First-principles data

formula & symmetry & case & method & remark & result \\
\hline
PbReO₄Cl & #31 & - & r2SCAN meta-GGA & - & effective mass of electrons along the crystallographic a axis 3.1 m_0; conduction-band effective mass along c 5.2 m_0; electron m* (∥ b) 7.2 m_0 \\
BaCu₂GeS₄ & #152 & Co replacing Cu (CoCu) & r²SCAN with HSE06 band edges & further charges may be stable & PL FWHM (300 K, electron capture, initial charge +1) 0.27 eV \\
KNaLaNbO₅ & #129 & Mg replacing La (MgLa), at the defect's most favorable μ limit & r²SCAN with HSE06 band edges & further charges may be stable & formation energy for E_F in the middle of the band gap 1.63 eV \\
ScInB2O6 & R-3 & - & HSE06+BSE & - & lowest direct exciton binding energy 1.243 eV; energy of the first bright exciton 5.074 eV; index of refraction n at a wavelength of 589 nm accounting for electron-hole attraction 1.940 \\
ScGe₂TaO₈ & #119 & - & r2SCAN meta-GGA & - & ε_inf 4.36; ionic dielectric constant 11.8; refractive index (RI) 2.09; optical anisotropy Δn 0.114; sub-bandgap reflectance 0.124; electronic polarizability 16.9 Å³ per formula unit \\
Ce₃Ga₃Ge₂O₁₀S₃ & #190 & - & HSE06+D3 & - & total magnetic moment per atom 0.05 μB/atom \\
YAuGe & P63mc & (10-10) surface, ending in half a plane of Y over AuGe & r2SCAN meta-GGA & - & isotropic surface stress f (tensile positive) -0.8 N/m \\
HgInAlTe₄ & #82 & - & HLE17 & - & average electron effective mass 0.15 m_0 \\